Calculated properties

CsKInBi (R3m, rhombohedral) by PET-OMAD-S (machine-learned potential) => unit-cell volume (hexagonal axes, 12 atoms) 508.6 Å³, volume per atom 42.38 Å³